{"compound": "cuprite-type Ag2O", "method": "WC", "volume of the conventional unit cell (6 atoms) [Å³]": 105.9, "volume per atom [Å³]": 17.66}
{"compound": "SrMgCu2Ge2", "space_group": "P-3m1, trigonal", "method": "r2SCAN meta-GGA", "volume of the conventional unit cell [Å³]": 113.9, "number of formula units Z": 1}